Simulation summary

Within SevenNet-0 (machine-learned potential), tetragonal Zn2Ir2TiHfMg2 in P-4m2, no. 115 is found to have a unit cell volume of 130.1 Å³ and a number of formula units Z of 1.
tetragonal Mg4CsPAs2 in P4/mmm, no. 123 was studied in LDA, where its unit cell volume (8 atoms) equals 196.7 Å³.
hexagonal Ni3VTmB in P6/mmm, no. 191 was studied in PBE, where its unit cell volume (Z = 2) equals 152.5 Å³ and its volume per atom equals 12.71 Å³.
Co4Pd4PtCu4 in I4/m was studied in PBEsol, where its unit cell volume (26 atoms) equals 325.5 Å³.